Computed values

CaFeIn5 (space group P4/mmm); DFT-r2SCAN; states at the Fermi level per eV per atom of its element (Ca 3d): 0.31; states at the Fermi level per eV per atom of its element (Fe 3d): 1.08; states at the Fermi level per eV per atom of its element (In 5s): 0.071; states at the Fermi level per eV per atom of its element (In 5p): 0.27